Simulation summary

According to optB86b-vdW, MgHg3Te4 (P-43m) has a unit cell volume of 281.9 Å³ and a number of atoms in the cell of 8. At the SevenNet-0 (machine-learned potential) level, W7Ag (C2/m) shows a volume of the unit cell of 261.0 Å³ and a number of formula units Z of 2. At the SevenNet-0 (machine-learned potential) level, Pb2MgZnS4 (Pmm2) shows a unit cell volume of 179.2 Å³, a number of atoms in the cell of 8 and a volume per atom of 22.40 Å³. According to MACE-MPA-0+D3(BJ) (machine-learned potential), Lu4SO5 (C2) has a unit cell volume of 294.9 Å³ and a number of formula units Z of 2. At the DFT (r2SCAN) level, lutetium oxycarbonate (Lu2O2(CO3)) (Cmcm) shows a cell volume of 367.7 Å³, a number of formula units Z of 4 and a volume per atom of 11.49 Å³. According to DFT (r2SCAN), Bi3O3S (P-31m) has a unit cell volume (Z = 2) of 272.2 Å³. At the DFT (PBEsol) level, Au6Sn2Bi3Sb (Amm2) shows a unit cell volume of 571.3 Å³, a number of atoms in the cell of 24 and a volume per atom of 23.80 Å³. At the r²SCAN+rVV10 level, Pd2SiS4 (P4/nmm) shows a unit cell volume (Z = 2) of 310.8 Å³ and a volume per atom of 22.20 Å³. According to DFT (r2SCAN), Y4C3 (I-43d) has a unit cell volume (28 atoms) of 488.9 Å³. According to DFT (LDA), Rb3NbS2Te2 (Fmm2) has a volume of the conventional unit cell of 1114 Å³ and a number of atoms in the cell of 32. At the hybrid DFT (HSE06) level, iodine monochloride (ICl) (P2_1/c) (remark: it relaxed far from the starting structure) shows a volume of the conventional unit cell (16 atoms) of 728.6 Å³. According to PET-MAD-S 1.6 (machine-learned potential), delta-titanium nitride has a cell volume V (Z = 4) of 76.32 Å³. At the hybrid DFT (HSE06) level, double perovskite Ca2AlNbO6 shows a volume of the unit cell (20 atoms) of 220.4 Å³ and a volume per atom of 11.02 Å³. At the r²SCAN+U level, CaMgCo2F8 (Cmmm) shows a cell volume of 298.1 Å³ and a number of formula units Z of 2. According to r²SCAN+rVV10, K6Ba6In5AlP12 (P2_12_12) has a conventional cell volume (60 atoms) of 1814 Å³. At the DFT (r2SCAN) level, Mg3RhO6 (R-3) shows a cell volume V (hexagonal axes) of 635.6 Å³ and a number of formula units Z of 6. At the DFT (PBEsol) level, SrSnHgO2Br2 (Cm) shows a unit cell volume of 311.7 Å³, a number of atoms in the cell of 14 and a volume per atom of 22.26 Å³. According to vdW-DF2, TiRuO3 (R3c) has a cell volume (hexagonal axes, Z = 6) of 334.7 Å³ and a volume per atom of 11.16 Å³. At the DFT (r2SCAN) level, Sr2Pd2Zn (C2/c) shows a volume of the unit cell (Z = 4) of 480.0 Å³ and a volume per atom of 24.00 Å³. At the DFT (PBE) level, MnRuAl (Cmmm) shows a cell volume (12 atoms) of 160.3 Å³ and a volume per atom of 13.36 Å³. At the DFT (PBEsol) level, In4N3P (P3m1) shows a unit-cell volume (8 atoms) of 140.9 Å³ and a volume per atom of 17.61 Å³. According to hybrid DFT (HSE06), Sn2Si3C4Ge (R3m) has a cell volume V (hexagonal axes, 30 atoms) of 431.3 Å³. At the r²SCAN+rVV10 level, Sc2Rh4ZnGe (R-3m) shows a volume of the conventional unit cell (hexagonal axes, Z = 3) of 349.9 Å³ and a volume per atom of 14.58 Å³. At the DFT (r2SCAN) level, Ti2B2C (P6_3/mmc) shows a conventional cell volume (10 atoms) of 91.90 Å³. At the PBE0 level, rhombohedral bismuth ferrite shows a volume of the conventional unit cell (hexagonal axes) of 376.5 Å³ and a number of atoms in the cell of 30. According to DFT (r2SCAN), Sn3Si2GeO12 (P2) has a cell volume (18 atoms) of 284.1 Å³. At the r²SCAN+rVV10 level, NbRh2Al3 (P4/mmm) shows a unit cell volume of 85.97 Å³, a number of formula units Z of 1 and a volume per atom of 14.33 Å³. According to r²SCAN+rVV10, ZrWTe4 (Cm) has a cell volume of 1022 Å³ and a number of atoms in the cell of 36. At the r²SCAN+rVV10 level, Ag2CuZn (P4mm) shows a unit cell volume (Z = 1) of 58.56 Å³. According to mBEEF, IrWO4 (I4_1md) has a conventional cell volume (Z = 4) of 265.1 Å³. According to DFT (PBEsol), UAsTe (I4/mmm) has a cell volume (Z = 4) of 282.8 Å³ and a volume per atom of 23.56 Å³. At the r²SCAN+rVV10 level, Li3N (Pm-3m) shows a unit cell volume (Z = 1) of 57.36 Å³.